First-principles data

rhombohedral GaSiSe (space group R-3m) (temperature: 300) was studied in r2SCAN+rVV10, where its lattice thermal conductivity in r2SCAN with dispersion forces at 300 K in the best direction equals 34.7 W/(m K), its mean lattice thermal conductivity with one isotope of each element at 300 K by the Boltzmann equation in r2SCAN equals 26.20 W/(m K), its share of the heat-carrying phonons' scattering that is by four-phonon collisions at 300 K by the Boltzmann equation in r2SCAN equals 10.5 %, its free path beyond which half of the heat is carried at 300 K by the Boltzmann equation in r2SCAN equals 169.4 nm, its lattice thermal conductivity along a at 300 K by the Boltzmann equation in r2SCAN equals 34.74 W/(m K) and its lattice thermal conductivity along b at 300 K by the Boltzmann equation in r2SCAN equals 34.74 W/(m K).